DFT results

Within r²SCAN with spin–orbit coupling, Ta2CrRu5B2 in P4/mbm is found to have an orbital moments (spins along c, Ta) of 0.000 μB, an orbital moments (spins along a, Ta) of -0.004 μB and an orbital moments (spins along a, Cr) of -0.005 μB.
Co<sub>2</sub>MnMo in Fm-3m, cubic was studied in r²SCAN with spin–orbit coupling, where its orbital moments (spins along a, Mo) equals -0.009 μB, its orbital moments (spins along a, Mn) equals 0.011 μB and its orbital moments (spins along a, Co) equals 0.051 μB.
Ru<sub>2</sub>FeSc<sub>3</sub> in P4/mmm, tetragonal was studied in r²SCAN with spin–orbit coupling, where its orbital moments (spins along c, Fe) equals 0.048 μB, its orbital moments (spins along c, Ru) equals 0.005 μB, its orbital moments (spins along a, Fe) equals 0.064 μB and its orbital moments (spins along a, Ru) equals 0.008 μB.
Mn<sub>2</sub>CaSi<sub>2</sub>C in P4/mmm, tetragonal was studied in r²SCAN with spin–orbit coupling, where its orbital moments (spins along a, C) equals 0.000 μB.
quaternary Heusler GaNiFeMn was studied in r²SCAN with spin–orbit coupling, where its orbital moments (spins along a, Mn) equals 0.008 μB, its orbital moments (spins along a, Fe) equals 0.040 μB and its orbital moments (spins along a, Ni) equals 0.021 μB.
Within r²SCAN with spin–orbit coupling, RbSrZnF6 in Imma is found to have an orbital moments (spins along b, Zn) of 0.009 μB and an orbital moments (spins along c, Zn) of 0.011 μB.
Within r²SCAN with spin–orbit coupling, MnFr<sub>3</sub>H<sub>6</sub> in Fm-3m, cubic is found to have an orbital moments (spins along a, Mn) of -0.007 μB.
Within r²SCAN with spin–orbit coupling, CaCrNiP2 in I-4m2 is found to have an orbital moments (spins along c, Cr) of -0.014 μB, an orbital moments (spins along c, Ni) of 0.027 μB and an orbital moments (spins along a, Ni) of 0.015 μB.
Within r²SCAN with spin–orbit coupling, Ta2VMn3 in P63/mmc is found to have an orbital moments (spins along c, Ta) of -0.006 μB.
ZnNi<sub>9</sub>Co<sub>2</sub> in P4/mmm, tetragonal was studied in r²SCAN with spin–orbit coupling, where its orbital moments (spins along c, Co) equals 0.078 μB and its orbital moments (spins along a, Co) equals 0.081 μB.
GaCoBa in P4/nmm, tetragonal was studied in r²SCAN with spin–orbit coupling, where its orbital moments (spins along c, Co) equals 0.066 μB and its orbital moments (spins along a, Co) equals 0.087 μB.
CrHI4 in C2/c was studied in r²SCAN with spin–orbit coupling, where its orbital moments (spins along b, Cr) equals 0.047 μB.
PtCo<sub>4</sub>Fe<sub>3</sub> in P4/mmm, tetragonal was studied in r²SCAN with spin–orbit coupling, where its orbital moments (spins along c, Pt) equals 0.117 μB and its orbital moments (spins along a, Pt) equals 0.141 μB.
FeCuLuBaO<sub>5</sub> in P4mm, tetragonal was studied in r²SCAN with spin–orbit coupling, where its orbital moments (spins along c, Cu) equals 0.065 μB, its orbital moments (spins along c, Fe) equals 0.012 μB, its orbital moments (spins along a, Cu) equals 0.019 μB and its orbital moments (spins along a, Fe) equals 0.015 μB.
GeVSe<sub>3</sub> in P2<sub>1</sub>/m, monoclinic was studied in r²SCAN with spin–orbit coupling, where its orbital moments (spins along b, V) equals -0.029 μB.
CoNb in Cmcm, orthorhombic was studied in r²SCAN with spin–orbit coupling, where its orbital moments (spins along a, Nb) equals -0.001 μB and its orbital moments (spins along c, Co) equals 0.039 μB.